C30H24CuN6O10S2 (P-1, #2) was studied in HSE06, where its size of the largest magnetic moment inside any copper atomic sphere equals 0.72 μ_B.

Within PBEsol, HfZrPt12In2 (I4/mmm) (+1.5% biaxial strain in the (110) plane) is found to have a density of states within about 0.4 eV of the Fermi energy of 0.491 states/eV per atom, an E(ε) − E(0) of 6.125 meV atom⁻¹ and a mean in-plane stress (negative in compression) of 3.951 GPa.

Within r2SCAN, Zn15Ga (P-6m2, #187) is found to have a Drude plasma frequency of 8.0 eV, an rms electron speed at EF of 1.34 ×10⁶ m/s, a N(EF) for both spins of 0.20 per eV per atom, an electron–phonon mass-enhancement parameter λ of 0.65, an electron-phonon coupling parameter for transport of 0.70 and a phonon energy at which the cumulative transport electron-phonon coupling reaches half its total of 6.7 meV.

Within r2SCAN, BaCaAuZn (Amm2, #38) is found to have a total DOS at the Fermi energy calculated with SOC of 0.64 per eV per atom.

Within HSE06, Rb2AlHF4 (P4/mmm) is found to have a calculated Eg of 6.6 eV.

Cs2KGaF6 (Fm-3m, #225) was studied in r2SCAN, where its electron occupation of the 4p subshell per gallium atom equals 0.6, its VBM-referenced center of mass of the occupied Ga 4p partial DOS equals -2.45 eV, its electron occupation of the 2p subshell per fluorine atom equals 5.7 and its VBM-referenced center of mass of the occupied F 2p partial DOS equals -0.83 eV.

Within r²SCAN shifted to the HSE06 gap, TlSbF6 (R-3m) is found to have an optical absorption edge at 1 μm⁻¹ (direct transitions only) of 5.87 eV, a calculated absorption threshold measured from the band-gap energy of 0.24 eV, an optical absorption edge at 10 μm⁻¹ (direct transitions only) of 5.90 eV, a direct absorption coefficient at 589 nm of 0.00 per μm and a photovoltaic efficiency limit of a 0.5 μm film from direct optical transitions of 0.0 %.

F on S's site in GeS2 (I-42d) was studied in r²SCAN with HSE06 band edges, where its number of singly occupied orbitals in the +1 charge state equals 0.00, its number of singly occupied orbitals in the 0 charge state equals 1 and its number of singly occupied orbitals in the -1 charge state equals 0.00.

Aluminum incorporated on the tantalum sublattice in B-Ta2O5 (at the allowed chemical potentials that minimize its formation energy) was studied in r²SCAN with HSE06 band edges (remark: further charges may be stable), where its ΔEf(q = 0) with the Fermi energy at the VBM equals 3.95 eV, its ΔEf(q = -1) with the Fermi energy at the VBM equals 4.85 eV and its ΔEf(q = -2) with the Fermi energy at the VBM equals 6.10 eV.

Antisite potassium on the zinc sublattice in Ruddlesden-Popper K3Zn2F7 was studied in r²SCAN with HSE06 band edges (remark: further charges may be stable), where its number of singly occupied orbitals in the 0 charge state equals 1 and its number of singly occupied orbitals in the -1 charge state equals 0.00.

HfNb2In (P4/mmm, #123) was studied in r2SCAN, where its total DOS at the Fermi energy calculated with SOC equals 0.98 per eV per atom.

Within r2SCAN, Ti3O3N2 (Cm, #8) is found to have a maximum TSM electromechanical coupling k² of 0.8 %, a maximum effective transverse piezoelectric stress constant of a clamped thin film of 0.72 C m⁻² and a maximum energy harvesting figure of merit of 1.1 GPa.

W2Ni3Ir4 (C2/m, #12) was studied in r2SCAN, where its closest Ir–Ir contact distance equals 2.57 angstrom, its dNN(W–Ni) equals 2.58 angstrom and its dNN(Ni–Ir) equals 2.62 angstrom.

Within r2SCAN, Eu(SO4)Cl (P2_1/c, #14) is found to have an EFG Vzz (S) of 1.72 ×10²¹ V/m², a S-site field-gradient asymmetry parameter of 0.53, an absolute value of eQV_zz/h at the sulfur nucleus of 2.88 MHz, a highest zero-field quadrupole resonance frequency of the S nuclei of 1.51 MHz, an EFG Vzz (Cl) of -4.82 ×10²¹ V/m² and a Cl-site field-gradient asymmetry parameter of 0.56.

Within GW (G0W0@PBEsol), cubic VFeSb (+1% axial strain in the [001] direction) is found to have a calculated Eg of 0.4 eV.

Ge2Si3 (R-3m, #166) was studied in r2SCAN, where its formation enthalpy equals 0.0 eV atom⁻¹.